Calculated properties

1. Ge1 Sn4 Te5 in I4/mmm, tetragonal: GGA-PBEsol unit-cell volume 601.3 Å³, number of formula units Z 2
2. Ag3 Br8 Li3 Pb1 in R-3m, rhombohedral: r²SCAN+rVV10 unit-cell volume (hexagonal axes) 1096 Å³, number of formula units Z 3
3. R-phase BiFeO₃: r²SCAN (remark: not the ground state) unit-cell volume (hexagonal axes) 379.4 Å³, number of atoms in the cell 30, volume per atom 12.65 Å³
4. Pd5Al2 in Pnma: r²SCAN unit-cell volume (28 atoms) 404.6 Å³
5. Ga1 N2 Sc1 in Cm, monoclinic: MACE-MPA-0 (machine-learned potential) (remark: doubtful: it relaxed to a cell whose proportions differ from the given one's by over 8%) unit-cell volume (24 atoms) 270.8 Å³, volume per atom 11.28 Å³
6. Gd1 Mn2 Si2 in I4/mmm, tetragonal: r²SCAN unit-cell volume 160.4 Å³, number of atoms in the cell 10, volume per atom 16.04 Å³
7. Mn2RuIr6 in P-1: r²SCAN unit-cell volume 125.2 Å³, number of formula units Z 1
8. Al1 B3 N4 in Pmm2, orthorhombic: CHGNet 0.3.0+D3(BJ) (machine-learned potential) unit-cell volume (Z = 1) 79.13 Å³
9. h-WO₃ in P6/mmm, hexagonal: r²SCAN unit-cell volume (12 atoms) 180.8 Å³, volume per atom 15.07 Å³
10. Hf1 Si4 Ti1 in C2/m, monoclinic: GGA-PBE unit-cell volume (24 atoms) 369.8 Å³
11. Ag2 K1 Na1 Se2 in P-3m1, trigonal: r²SCAN unit-cell volume 147.1 Å³, number of formula units Z 1, volume per atom 24.52 Å³
12. Au4 Mg1 Mn1 Zn2 in P4/mmm, tetragonal: GGA-PBEsol unit-cell volume (8 atoms) 126.3 Å³, volume per atom 15.79 Å³
13. Ba2LaVO6 in I4/m: PET-OMat-S (machine-learned potential) unit-cell volume (Z = 2) 312.4 Å³
14. Au1 Ni5 in Cmmm, orthorhombic: GGA-PBEsol unit-cell volume 138.2 Å³, number of formula units Z 2
15. Zn4P6N12S in I-43m: HSE unit-cell volume (Z = 2) 547.2 Å³
16. O7 Ti2 W1 in P2₁, monoclinic: r²SCAN+rVV10 unit-cell volume (Z = 8) 979.2 Å³, volume per atom 12.24 Å³
17. Hg2 Li1 Te4 Tl1 in I-42m, tetragonal: HSE unit-cell volume (Z = 2) 555.0 Å³
18. Hf3AlC2 in P-3m1: r²SCAN unit-cell volume 1062 Å³, number of atoms in the cell 72
19. Cl3 Hg1 Ti1 in P-1, triclinic: r²SCAN+U+rVV10 unit-cell volume (10 atoms) 288.4 Å³, volume per atom 28.84 Å³
20. Al1 In1 O6 Y2 in Cm, monoclinic: r²SCAN unit-cell volume (60 atoms) 766.1 Å³
21. Ag1 Ti3 in Pm-3m, cubic: GGA-PBE unit-cell volume (Z = 1) 68.73 Å³
22. Cu4 Ir1 Ni3 in Cmm2, orthorhombic: r²SCAN+rVV10 unit-cell volume (Z = 2) 182.7 Å³
23. Ag1 Au1 Ti4 in Cmmm, orthorhombic: DFT-LDA unit-cell volume (Z = 2) 192.6 Å³, volume per atom 16.05 Å³
24. Mg2 S2 Sn1 Te1 in P3m1, trigonal: SevenNet-0 (machine-learned potential) unit-cell volume 137.3 Å³, number of formula units Z 1